Calculated properties

Zn3NCl2I [No. 6]
functional: DFT-LDA
unit cell volume: 141.2 Å³
number of formula units Z: 1

InSn2N [No. 194]
functional: WC
cell volume: 166.6 Å³
number of atoms in the cell: 8

ZrPt2Zn [No. 59]
functional: DFT (r2SCAN)
cell volume V (8 atoms): 129.5 Å³

PtNi7Si8 [No. 8]
functional: DFT (r2SCAN)
volume of the conventional unit cell (Z = 2): 394.5 Å³

NiSe2 [No. 61]
functional: rVV10
cell volume: 218.2 Å³
number of formula units Z: 4

AgCuSn2 [No. 123]
functional: PET-OMat-S (machine-learned potential)
conventional cell volume: 82.44 Å³
number of formula units Z: 1

Zr2Se [No. 194]
functional: hybrid DFT (HSE06)
volume of the unit cell: 129.6 Å³
number of formula units Z: 2
volume per atom: 21.60 Å³

PtGa2Te4 [P-3m1]
functional: DFT (r2SCAN)
unit cell volume (Z = 1): 216.1 Å³
volume per atom: 30.87 Å³

Li2AgGa2 [No. 166]
functional: DFT (r2SCAN)
unit cell volume (hexagonal axes): 228.3 Å³
number of formula units Z: 3

Y3GaN [Pm-3m]
functional: hybrid DFT (HSE06)
volume of the conventional unit cell: 105.9 Å³
number of atoms in the cell: 5

NiPt [Cm]
functional: DFT (r2SCAN)
conventional cell volume: 159.0 Å³
number of formula units Z: 6

ordered Ba0.5Sr0.5Sn2 [No. 10]
functional: SevenNet-0 (machine-learned potential)
cell volume V: 209.5 Å³
number of atoms in the cell: 6
volume per atom: 34.92 Å³

RuRh5 [No. 12]
functional: PET-OMat-S (machine-learned potential)
conventional cell volume (12 atoms): 167.9 Å³
volume per atom: 13.99 Å³

Ta3Nb13 [No. 38]
functional: DFT (r2SCAN)
cell volume V: 576.6 Å³
number of formula units Z: 2

Ta2Pb [I4/mmm]
functional: DFT (PBEsol)
unit cell volume: 116.6 Å³
number of formula units Z: 2

Cu2TlSe2 [No. 139]
functional: DFT (PBEsol)
conventional cell volume: 200.0 Å³
number of formula units Z: 2

MgCd2Cu [No. 69]
functional: hybrid DFT (HSE06)
volume of the unit cell (16 atoms): 295.0 Å³
volume per atom: 18.44 Å³

CaEu2BN3 [P4/mmm]
functional: DFT (r2SCAN)
unit cell volume: 108.5 Å³
number of atoms in the cell: 7

ordered Cd0.8Hg0.2S [No. 82]
functional: DFT (PBE)
unit cell volume: 532.3 Å³
number of atoms in the cell: 20

Sc2AlSi2 [No. 12]
functional: DFT (r2SCAN)
volume of the conventional unit cell (20 atoms): 351.2 Å³
volume per atom: 17.56 Å³

Ag5Se2Cl [No. 12]
functional: DFT (PBEsol)
remark: doubtful: it relaxed to a cell whose proportions differ from the given one's by over 8%
volume of the unit cell (Z = 2): 322.2 Å³

Ir5Pt3 [No. 123]
functional: DFT (r2SCAN)
unit cell volume: 117.0 Å³
number of formula units Z: 1
volume per atom: 14.62 Å³

IrGa2 [No. 71]
functional: DFT (r2SCAN)
cell volume: 85.73 Å³
number of formula units Z: 2

CoAgSi4 [No. 166]
functional: DFT (PBEsol)
conventional cell volume (hexagonal axes, Z = 3): 271.3 Å³
volume per atom: 15.07 Å³